Calculated properties

1. Ag₂Ga₂S₃Te (C2), -0.75% biaxial strain in the (010) plane: PET-OMat-S (machine-learned potential) cell volume per atom 24.1 Å^3/atom
2. Mn3Pd3Pt2 (Cmmm): r²SCAN cell volume per atom 14.8 Å^3/atom
3. NbW4Mo (C2/m), -3% uniaxial strain along [010]: vdW-DF2 cell volume per atom 17.1 Å^3/atom
4. rubidium manganese bromide (Rb₂MnBr₄) (P2₁/m): r²SCAN+U+rVV10 cell volume per atom 35.3 Å^3/atom